Computed values

HSE06 run on Hf3ZrSb2As2 [P-3m1], P-3m1-type order, 20% pairs of dissimilar atoms (remark: doubtful: it includes the strain energy of another functional's geometry) finished: energy relative to the P3m1 order = 0.014 meV/atom